First-principles data

manganese phosphorus triselenide(01-12) in No. 148, top layer P, then 2 Se, from the bulk band edges by r2SCAN+rVV10 => surface electron affinity 4.2 eV
Sr2CuAsP in Pmmn by r2SCAN+rVV10 => quadrupole coupling size (Cu) 32.9 MHz, highest NQR line (Cu) 16.6 MHz, field gradient Vzz (As) 15.9 ×10²¹ V/m², field gradient's asymmetry (As) 0.58, quadrupole coupling size (As) 119 MHz, highest NQR line (As) 62.9 MHz
amorphous Al/Ba-doped SiO2 (11 cation % Al and 10 cation % Ba) by r2SCAN+rVV10 (remark: a learned potential made the glass) => density 2.671 g/cm³, Young's modulus 62.930 GPa, mean coordination of the cations 4.352, mean bond length 1.847 Å, formation energy -3.038 eV/atom
P-6m2 GaSe(0001) on R-3m MgAl2Se4(0001) by r2SCAN+rVV10 => work of separation 0.241 J/m², shortest distance across 3.92 Å, interface dipole 0.0351 eV
BaCaAu2Ge2 in P-3m1 by DFT-r2SCAN => electrons per atom (filled shells, Ge 4p) 3.6, band centre from the Fermi level (filled shells, Ge 4p) -2.38 eV
IrRhSr2N2 in No. 47 by DFT-r2SCAN => plasma frequency 5.35 eV, rms Fermi velocity 8.08 ×10⁵ m/s, resistivity times mean free path 14.3 ×10⁻¹⁶ Ω m², lowest plasma frequency 1.57 eV, highest plasma frequency 6.76 eV, resistivity times mean free path along best axis 9.82 ×10⁻¹⁶ Ω m²
Mg14MnAl in P-6m2 by DFT-r2SCAN => electrons per atom (filled shells, Mn 3d) 5.6, band centre from the Fermi level (filled shells, Mn 3d) -3.55 eV, electrons per atom (filled shells, Al 3p) 3.6, band centre from the Fermi level (filled shells, Al 3p) -2.64 eV
GaBiO3 in No. 26 by DFT-r2SCAN => density 8.17 g/cm³, cohesive energy 4.38 eV/atom
EuPtTiTe5 in Pm by DFT-r2SCAN => density 7.11 g/cm³, energy above competing phases 132 meV/atom, cohesive energy 3.82 eV/atom, states at Fermi level 0.54 per eV per atom
Bi4SnIn2Ba2 in No. 12 by r2SCAN+rVV10 => elastic constant (C44) 12.7 GPa, elastic constant (C55) 18.0 GPa, elastic constant (C66) 17.0 GPa, elastic constant (C15) 4.2 GPa, elastic constant (C25) -8.7 GPa, elastic constant (C35) -2.0 GPa
magnesium arsenide in No. 206, germanium on the arsenic site (Ge_As), crystallographic site 8a located at 0, 0, 0 by DD-RSH-CAM => transition level above valence band (+1/0) 0.30 eV, transition level below conduction band (+1/0) 2.02 eV, transition level above valence band (0/-1) 0.92 eV, transition level below conduction band (0/-1) 1.41 eV
rhombohedral Sb2Te2Se(0001) with a bcc Nb(110) overlayer by r2SCAN+rVV10 (remark: this method failed a lab check: work of separation) => work of separation 2.01 J/m²
Ba2SbO2SI in No. 11 by DFT-HSE06 => calculated band gap 3.5 eV
HfCdN2 in No. 166, (0001)-plane biaxial strain: +0.8% by DFT (LDA) => volume 12 Å³/atom
TaNiCo4 in F-43m by DFT (LDA) => net moment 0.6 μB/atom
trinickel silicide in No. 139 by MACE-MPA-0 (machine-learned potential) => energy of formation -0.4 eV/atom; vs lab value: Ni3Si (Pm-3m): formation enthalpy -35.5 kcal/mol (298 K)
Ag3SbO4 in No. 218, under uniaxial strain of +2% in the [110] direction by LAK => density of states within about 0.4 eV of the Fermi level 0.350 states/eV per atom
wurtz-stannite Cu2CdSiS4(010) with a B2 TbMg(100) overlayer by r2SCAN+rVV10 (remark: this method failed a lab check: work of separation) => work of separation 2.89 J/m²
WMo2Se4S2 in P3m1 by r2SCAN and r2SCAN+rVV10 (remark: signs depend on the cell's orientation) => Pockels coefficient (r33) -0.77 pm/V, Pockels coefficient (r22) 0.25 pm/V, Pockels coefficient (r51) 0.15 pm/V, Pockels coefficient (r13) 0.04 pm/V
amorphous Y2O3, chlorine in an interstitial position (Cl_i), mean of the individual site values by DFT-HSE06 (remark: this method failed its lab check; a learned potential made the glass) => transition level above valence band (+1/-1) 1.40 eV, transition level below conduction band (+1/-1) 3.80 eV
PtGeS in No. 29 by the study of doping limits (r2SCAN, against HSE06's band edges) => n-type doping limit below the conduction-band bottom -0.80 eV, p-type doping limit above the valence-band top -0.40 eV, lower doping limit -0.80 eV
C5H7N3 in No. 19 by r2SCAN+rVV10 => mean Bader charge (C) 0.39 e, mean Bader charge (H) 0.28 e, mean Bader charge (N) -1.30 e
Cs2NaBiBr6 in Fm-3m by r2SCAN+rVV10 shifted to the HSE06 gap => onset of direct absorption at 10 per μm 4.24 eV, direct absorption at 589 nm 0.00 per μm, efficiency of an ideal solar cell 0.5 μm thick by direct absorption 0.0 %
Cr2O in No. 60 by DFT-r2SCAN => elastic Debye temperature 662.2 K